DFT results

3R-MoS2 by r²SCAN and r²SCAN+rVV10 (remark: signs depend on the cell's orientation) → Pockels coefficient (r33) 1.47 pm/V, Pockels coefficient (r22) 0.15 pm/V, Pockels coefficient (r51) 0.14 pm/V, Pockels coefficient (r13) 0.06 pm/V
SrRu2GeAs (Cm) by DFT (LDA) (remark: doubtful: it includes the strain energy of another functional's geometry) → energy relative to the I4mm order 5.311 meV/atom